First-principles data

LaCoAsN [P4/nmm], (101) surface, ending in La over Co; r²SCAN; half the trace of the surface stress tensor (tensile positive) -1.0 N/m
SrMnCoP2 [I-4m2]; r²SCAN; EFG tensor eigenvalue Vzz for Sr -2.29 ×10²¹ V/m²; Sr-site field-gradient asymmetry parameter 0.00; magnitude of CQ(Sr) 16.9 MHz; highest-frequency Sr NQR line 2.81 MHz; EFG tensor eigenvalue Vzz for Mn 2.67 ×10²¹ V/m²; Mn-site field-gradient asymmetry parameter 0.00
inverse spinel MgGa2O4 [Imma]; r²SCAN; volumetric mass density 5.34 g/cm^3; energy above the convex hull of competing phases 5 meV per atom; energy of cohesion 5.04 eV per atom; vs expt.: MgGa2O4 (spinel, Fd-3m): density = 5.298 g/cm³ (X-ray density)
AlGa3S4Se2 [Cm]; PET-OMat-S (machine-learned potential); E_form -0.7 eV per atom
CrGe2 [P6_222]; B3LYP; calculated E_gap 1.3 eV
hexagonal Sb2Te [P-3m1]; r²SCAN+rVV10; number of 5p electrons per tellurium atom in filled states 4.2; EF-referenced center of mass of the occupied Te 5p partial DOS -3.40 eV
C5H9Br4FeN2 [P2_1]; r²SCAN+SOC; MAE per unit volume 0.056 MJ/m³; E_MCA 0.11 meV per magnetic atom
cubic CsCaCl3; r²SCAN+rVV10; number of 5p electrons per cesium atom in filled states 6.0; occupied Cs 5p band center relative to the valence band maximum -5.86 eV; number of 3p electrons per chlorine atom in filled states 5.8; occupied Cl 3p band center relative to the valence band maximum -0.97 eV
SbAs3Te6 [P21/m], +2.4% biaxial strain in the (001) plane; r²SCAN; directional harmonic mean hole mass ⟨1/mh*⟩⁻¹ 0.447 m_0; strain energy per atom 4.363 meV per atom; average in-plane normal stress (+ tensile, − compressive) 0.884 GPa
Tl3AsSeS2 [Cm]; HSE06; calculated lowest direct band-gap energy E_dir 1.464 eV
CaCuMgF6 [P-31c]; r²SCAN (remark: without LO-TO splitting); top zone-centre optical mode 528 cm⁻¹
Sr2ThLi2S5 [C2/m]; HISS+SOC; calculated E_gap 2.8 eV
Zn3B7O13Cl [R3c]; r²SCAN; average QTAIM atomic volume of Zn 10.3 Å3; average QTAIM atomic volume of B 1.2 Å3; average QTAIM atomic volume of O 11.9 Å3; average QTAIM atomic volume of Cl 26.9 Å3
Au4Zn2Sn3 [C2/m]; r²SCAN; width of the photon-energy range with hyperbolic dispersion 0.00 eV; avg. Im ε_inter for λ from 800 to 2500 nm 66
La2InSn8 [P4/mmm]; r²SCAN; CIELAB lightness L* 88; CIELAB a* (+ red, − green) -1; CIELAB b* 2; CIE 1976 a,b chroma 2
Te2Se [R3m]; r²SCAN+rVV10; energy above the convex hull 61 meV per atom; energy of cohesion 2.53 eV per atom; volumetric mass density 5.98 g/cm^3; DFT+SOC formation energy 0.052 eV per atom
La2Au3Al4Ge [P-4m2]; r²SCAN; imaginary dielectric function ε2 (interband only) at 3 eV 13; imaginary dielectric function ε2 (interband only) at 5 eV 8.0
La3Cu2Ag [P-3m1]; r²SCAN; reflectance (λ = 450 nm) 46 %; reflectance (λ = 550 nm) 50 %; reflectance (λ = 633 nm) 51 %; reflectance (λ = 650 nm) 52 %
InAsO4 [Cmcm]; optB88-vdW; directional harmonic mean hole mass ⟨1/mh*⟩⁻¹ 1.742 m_0
MgMnUO6 [P4_2nm]; r²SCAN+U; CBM effective mass 7.10 m_0
Mg4Pd2CuAu [R-3m]; r²SCAN; dNN(Mg–Pd) 2.70 Å; dNN(Mg–Cu) 2.72 Å; dNN(Mg–Au) 2.76 Å
BaAgGa2Si [Imm2]; r²SCAN; imaginary dielectric function ε2 (interband only) at 0.5 eV 49; imaginary dielectric function ε2 (interband only) at 0.75 eV 34; imaginary dielectric function ε2 (interband only) at 1 eV 18; imaginary dielectric function ε2 (interband only) at 1.25 eV 19; imaginary dielectric function ε2 (interband only) at 1.5 eV 19; imaginary dielectric function ε2 (interband only) at 2 eV 19
Rb2NaBiF6 [C2/m]; r²SCAN; E_form -2.8 eV per atom
Ce5Tl3 [I4/mcm]; r²SCAN; energy above the convex hull 0.0 meV per atom; energy of cohesion 3.63 eV per atom; volumetric mass density 8.72 g/cm^3; DFT+SOC formation energy -0.415 eV per atom
Cu2ZnNiTe4 [I-42m]; HSE06; calculated E_gap 0.0 eV
SrCa2SbO6 [R-3]; r²SCAN; spontaneous magnetization 0.079 T; spin polarization at EF -100 %
As4S4 [C2/c]; r²SCAN+D4; magnetic moment 0.0 μB/atom
Ca5(BO3)3F [Cm], F vacancy (V_{F}), in the growth that favours it most; r²SCAN with HSE06 band edges; formation energy at the VBM for charge state +1 -2.02 eV; formation energy at the VBM for charge state 0 1.43 eV; formation energy at the VBM for charge state -1 6.55 eV
oldhamite (CaS), Y substituting for Ca (Y_{Ca}), in the growth that favours it most; r²SCAN with HSE06 band edges; formation energy with the Fermi level at midgap -1.25 eV
MgO, Pd interstitial defect (Pd_{i}); r²SCAN with HSE06 band edges; (+3/+2) level relative to the valence band maximum 0.49 eV; (+3/+2) level's depth below the conduction band minimum 6.05 eV; (+2/+1) level relative to the valence band maximum 2.17 eV; (+2/+1) level's depth below the conduction band minimum 4.37 eV; (+1/0) level relative to the valence band maximum 3.12 eV; (+1/0) level's depth below the conduction band minimum 3.42 eV
C13H12ClN3O3 [Cc]; r²SCAN+rVV10; energy above the convex hull 274 meV per atom; energy of cohesion 4.98 eV per atom; volumetric mass density 1.59 g/cm^3
Cr2ZrO8 [Pmn2_1]; r²SCAN; second-order elastic constant C11 101 GPa; second-order elastic constant C12 19.1 GPa; second-order elastic constant C13 28.7 GPa; second-order elastic constant C22 22.2 GPa; second-order elastic constant C23 29.0 GPa; second-order elastic constant C33 55.8 GPa